Computed values

## Li2MgB4 [R-3m], spin-orbit: if heavy
DFT (r2SCAN) results
logarithmic mean energy of the phonons that couple in r2SCAN, with any correction for spin-orbit coupling: 59.4 meV
London penetration depth without defects in r2SCAN, with any correction for spin-orbit coupling: 50 nm
coherence length without defects in r2SCAN, with any correction for spin-orbit coupling: 71 nm
spread of the superconducting gap over the Fermi surface in r2SCAN, with any correction for spin-orbit coupling: 194 %
product of λ and the phonons' mean square energy in r2SCAN, with any correction for spin-orbit coupling: 2536 meV²
thermodynamic critical field at 0 K: 72 mT

## ScNb5C6 [P4/mmm], spin-orbit: if heavy
DFT (r2SCAN) results
logarithmic mean energy of the phonons that couple in r2SCAN, with any correction for spin-orbit coupling: 24.5 meV
London penetration depth without defects: 45 nm
coherence length without defects in r2SCAN, with any correction for spin-orbit coupling: 33 nm
spread of the superconducting gap over the Fermi surface in r2SCAN, with any correction for spin-orbit coupling: 39 %
product of λ and the phonons' mean square energy in r2SCAN, with any correction for spin-orbit coupling: 1324 meV²

## MoB [Pnma], spin-orbit: if heavy
DFT (r2SCAN) results
logarithmic mean energy of the phonons that couple in r2SCAN, with any correction for spin-orbit coupling: 24.1 meV
London penetration depth without defects in r2SCAN, with any correction for spin-orbit coupling: 45 nm
coherence length without defects: 28 nm
spread of the superconducting gap over the Fermi surface in r2SCAN, with any correction for spin-orbit coupling: 36 %
product of λ and the phonons' mean square energy in r2SCAN, with any correction for spin-orbit coupling: 998 meV²